With DFT (r2SCAN), we obtain for Zn3AlSe4 (space group P-43m, cubic) a width of the clear window above the lowest plasmon of 1.05 eV, a width of the hyperbolic range of photon energy of 0.00 eV, a chroma C* of 14, a lightness L* of 42, a redness a* of -6 and a yellowness b* of -12.
Calculations on ScHf2N3 (space group Immm, orthorhombic) with DFT (r2SCAN) yield a width of the clear window above the lowest plasmon of 0.26 eV, a width of the hyperbolic range of photon energy of 0.00 eV, a chroma C* of 34, a lightness L* of 96, a redness a* of -11 and a yellowness b* of 32.
Calculations on KSmB12 (space group Fm-3m, cubic) with DFT (r2SCAN) yield a width of the clear window above the lowest plasmon of 1.30 eV, a width of the hyperbolic range of photon energy of 0.00 eV, a chroma C* of 3, a lightness L* of 65, a redness a* of -2 and a yellowness b* of 2.
Calculations on ThHf4N6 (space group Cmcm, orthorhombic) with r2SCAN+rVV10 yield a width of the clear window above the lowest plasmon of 0.00 eV, a width of the hyperbolic range of photon energy of 0.00 eV, a chroma C* of 30, a lightness L* of 46, a redness a* of 29 and a yellowness b* of -7.
Calculations on SrTa3O8 (space group Cmmm, orthorhombic) with DFT (r2SCAN) yield a width of the clear window above the lowest plasmon of 2.08 eV, a width of the hyperbolic range of photon energy of 0.55 eV, a chroma C* of 27, a lightness L* of 33, a redness a* of 26 and a yellowness b* of -3.